MAX-phase Hf2SnN was studied in DFT (r2SCAN), where its unit cell volume equals 132.9 Å³ and its number of atoms in the cell equals 8. Pd4Au3Pb (I4/mmm) was studied in DFT (r2SCAN), where its unit cell volume (Z = 2) equals 270.4 Å³.